Computed values

## La₃Si₂O₈Cl (C2/c), at 600 K
r2SCAN meta-GGA results
third-order force as a percentage of the second-order force for classical thermal displacements: 20
Γ_4ph as a percentage of Γ_total for heat-carrying phonons: 23
coherence contribution to lattice thermal conductivity in percent: 51

## Ba₂Zn₄In₃Ge (P-4m2)
r2SCAN meta-GGA results
density of states at the Fermi energy: 0.44 per eV per atom

## Ca₂Pt₄Ge₃ (Cmce)
r2SCAN meta-GGA results
bare Drude plasma energy: 4.10 eV
minimum unscreened plasma energy over polarizations: 4.01 eV
lowest plasmon energy ħω_pl: 13.95 eV
negative of the ratio of the real to the imaginary part of the permittivity at 633 nm: 0.43
absorptance averaged over the solar spectrum in the opaque limit: 38 %
visible light transmittance of a 10 nm film: 34 %

## Ti₃CuGa₂ (P4/mmm)
r2SCAN meta-GGA results
density of states at the Fermi energy: 0.49 per eV per atom

## CsBi₄Te₆ (cesium bismuth telluride) (C2/m)
AM05 results
heat of formation: -0.36 eV per atom

## CuHgF₄ (I4/mcm)
r2SCAN meta-GGA results
total magnetic moment per atom: 0.00 μ_B/atom

## Co₂InBr₈ (C2/m)
r2SCAN+U+rVV10 results
electron effective mass along the b axis: 0.66 m₀
electron effective mass at 7° from c*: 25 m₀

## amorphous Hf0.7Si0.3O1.71N0.19 on 4H-SiC
dielectric-dependent PBE0 results
remark: a learned potential made the glass
calculated insulator bandgap E_g: 6.13 eV

## PtSnO₄ (P2/m)
r2SCAN shifted to the HSE06 gap results
refractive index (589 nm, 36° from c): 2.28
refractive index at 589 nm for light polarized at 36° to a: 2.37
index of refraction along b at a wavelength of 589 nm: 2.59

## C7H7LiO4 (P21/c), N on O's site, site 4e at 0.24 0.05 0.25, in equilibrium with the phases into which the crystal would decompose
r2SCAN+rVV10 with HSE06 band edges results
formation energy with the Fermi level at midgap: 1.79 eV

## YCo₂Al₁₀(110) slab (Cmcm), top layer 3 Al, then 2 Al
r2SCAN meta-GGA results
work function: 4.06 eV

## Eu(OH)Cl (P6₃mc)
r2SCAN meta-GGA results
⟨q_Bader⟩(Eu): 1.61 e
⟨q_Bader⟩(O): -1.35 e
⟨q_Bader⟩(H): 0.56 e
⟨q_Bader⟩(Cl): -0.82 e